Simulation summary

NaMg₂InSe₄ (space group C2)
functional: PET-MAD-S 1.6+D3(BJ) (machine-learned potential)
cell volume per atom: 27.7 Å^3/atom

Ti3Ru2Ir3Si2O20 (space group Cmm2)
functional: r2SCAN+U
remark: the magnetic order is undecided
total magnetic moment per atom: 0.04 Bohr magnetons per atom

HgCd3Se4 (space group P-43m), Hg vacancy, in the growth that favours it most
functional: r2SCAN+rVV10 with HSE06 band edges
defect formation energy at the valence band maximum (q = +4): 2.12 eV
defect formation energy at the valence band maximum (q = +3): 1.83 eV
defect formation energy at the valence band maximum (q = +2): 1.63 eV
defect formation energy at the valence band maximum (q = 0): 2.25 eV
defect formation energy at the valence band maximum (q = -1): 2.38 eV
defect formation energy at the valence band maximum (q = -2): 2.95 eV

CaEuCu₂Sb₂ (space group P-3m1)
functional: DFT (r2SCAN)
average Bader charge of Ca: 1.43 e
average Bader charge of Eu: 1.35 e
average Bader charge of Cu: -0.27 e
average Bader charge of Sb: -1.12 e

GeSiO₄ (space group P3₁21)
functional: DFT (r2SCAN)
peak center of the strongest Raman line: 447 cm^-1
area percentage of the strongest Raman peak: 56
scattering efficiency of the strongest Raman line: 120 ×10⁻⁹ per cm per sr
Raman scattering efficiency integrated over the whole spectrum: 210 ×10⁻⁹ per cm per sr
orientationally averaged clamped-ion permittivity: 2.63

AmHg₂Cd (space group Fm-3m)
functional: DFT (r2SCAN)
ΔEf: -0.38 eV/atom

Ba₂CoNbO₆ (space group I4/mmm)
functional: r2SCAN+U
bulk/shear modulus ratio: 1.68
speed of sound (longitudinal): 6.36 km s⁻¹
transverse elastic wave velocity vt: 3.66 km s⁻¹
average sound velocity: 4.07 km s⁻¹
ΘD: 511 K
minimum lattice thermal conductivity κ_min: 1.4 W/mK

KNbSe₃ (space group R-3)
functional: DFT (r2SCAN)
ΔEf: -1.06 eV/atom

Ni₂SnPbO₆ (space group R3)
functional: DFT-PBEsol
total magnetic moment per atom: 0.40 Bohr magnetons per atom

amorphous Sb37Ge10Te53
functional: r2SCAN with HSE06's shift
remark: a learned potential made the glass; this method failed a lab check: Tauc gap, between like materials
calculated Tauc gap: 0.585 eV

In₃Se (space group R-3m)
functional: r2SCAN+SOC
calculated bandgap energy: 0.00 eV

BaZnOS(010)/InSbS₃(001)
functional: r2SCAN+rVV10 with HSE06 band edges
valence band discontinuity ΔEv (positive if higher in BaZnOS): 0.03 eV
conduction band discontinuity ΔEc (positive if higher in BaZnOS): 1.25 eV

NaTl5Cl6 (space group C2/m)
functional: r2SCAN+rVV10 shifted to the HSE06 gap
zero-frequency electronic refractive index: 2.05
high-frequency relative permittivity: 4.20
refractive index at 589 nm: 2.14
long-wavelength refractive-index anisotropy: 0.012
optical anisotropy Δn (589 nm): 0.013
Abbe value: 16

NaFe₃(CO₃)₄ (space group R32)
functional: hybrid DFT (HSE06)
calculated bandgap energy: 0.00 eV

tetragonal SrBi₂Ta₂O₉
functional: a calculation of effective masses (r2SCAN on HSE06's structure, without spin-orbit coupling)
VB1–VB2 splitting at the VBM: 0.06 eV

MnSc2S4 (space group C2/m)
functional: DFT (r2SCAN)
calculated min. direct gap: 1.31 eV

Pt₂AgB (space group R-3m)
functional: DFT (r2SCAN)
DOS(EF) (with SOC): 0.26 per eV per atom

amorphous Ge–Sb–Se (36 at.% Ge, 28 at.% Sb and 36 at.% Se)
functional: r2SCAN with HSE06's shift
remark: a learned potential made the glass
refractive index at 1550 nm: 4.482

BaNpO₄(OH)·H₂O (space group P-1), negative charge carriers (e⁻)
functional: HSE06 + SOC
remark: The electrons are so heavy that they may hop rather than move in bands, which the calculation assumes
Seebeck coefficient at 600 K and a carrier concentration of 1e+18 cm⁻³: -801 μV/K
Seebeck coefficient at 600 K and a carrier concentration of 1e+19 cm⁻³: -603 μV/K
Seebeck coefficient at 600 K and a carrier concentration of 1e+20 cm⁻³: -404 μV/K
Seebeck coefficient at 600 K and a carrier concentration of 1e+21 cm⁻³: -202 μV/K

LaScPd₅Si₂ (space group P4/mmm)
functional: DFT (r2SCAN)
mean imaginary dielectric constant ε₂ due to interband transitions at wavelengths of 800 to 2500 nm: 38

Cu₂ZnSiTe₂Se₂ (space group C2)
functional: DFT (r2SCAN)
second-order elastic constant C44: 39.4 GPa
second-order elastic constant C55: 27.1 GPa
second-order elastic constant C66: 40.4 GPa
second-order elastic constant C15: -11.3 GPa
second-order elastic constant C25: 1.1 GPa
second-order elastic constant C35: 10.5 GPa

Pd₂Ag (space group I4/mmm)
functional: DFT-PBEsol
calculated bandgap energy: 0.00 eV

Sc₅Ge₃ (space group P6₃/mcm), +1.5% biaxial strain in the (0001) plane
functional: PET-OMAD-S (machine-learned potential)
energy difference ΔE with respect to the unstrained lattice: 5.798 meV per atom
average of the two in-plane principal stresses (tension taken as positive): 3.085 GPa

alpha-Li₂Te₂O₅
functional: hybrid DFT (HSE06)
calculated bandgap energy: 4.45 eV

Ni₂RuS₄ (space group Imma)
functional: DFT (r2SCAN)
Ni–S nearest-neighbor distance: 2.16 Å
Ru–S nearest-neighbor distance: 2.35 Å

Pd₂AgAu (space group R3m)
functional: DFT (r2SCAN)
interband part of Im ε(ω) at a photon energy of 0.5 eV: 92
interband part of Im ε(ω) at a photon energy of 0.75 eV: 71
interband part of Im ε(ω) at a photon energy of 1 eV: 38
interband part of Im ε(ω) at a photon energy of 1.25 eV: 28
interband part of Im ε(ω) at a photon energy of 1.5 eV: 25
interband part of Im ε(ω) at a photon energy of 2 eV: 15

As₂Te₃O₁₁ (space group P-1)
functional: r2SCAN+rVV10
occupation n_5p per Te atom: 1.8
centre of gravity of the occupied Te 5p states with respect to the top of the valence band: -4.48 eV
occupation n_2p per O atom: 5.0
centre of gravity of the occupied O 2p states with respect to the top of the valence band: -2.87 eV

zinc-blende SnSi, carriers: both
functional: PBEsol, with HSE06's band energies
full-matrix-element hole mobility along the axis where it is largest: 1700 cm²/(V s)
weighted hole mobility μ(m*_DOS/me)^(3/2): 510 cm²/(V s)
momentum scattering time of holes: 290 fs
magnitude of the Seebeck coefficient at a hole concentration of 10¹⁸ cm⁻³ in that model: 330 μV/K
acoustic scattering fraction of the p-type resistivity ρac/ρ (nearest 5%): 50 %
valence-band DOS mass m*_DOS based on HSE06 band energies: 0.45 m0

GeSb₃Se₆ (space group R3)
functional: optB86b-vdW
theoretical density: 5.24 g/cc
decomposition energy (negative if stable): 116 meV per atom
electronic density of states at the Fermi level N(EF): 0.34 per eV per atom

Y3MgCu8 (space group R3m)
functional: DFT (r2SCAN)
mean Y Bader volume: 15.6 Å3
mean Mg Bader volume: 6.7 Å3
mean Cu Bader volume: 17.5 Å3

TaWAl₁₀ (space group P312)
functional: DFT-PBEsol
bulk modulus K: 124 GPa

Gd₂GeO₅ (space group P2₁/c)
functional: DFT (r2SCAN)
bulk modulus K: 113 GPa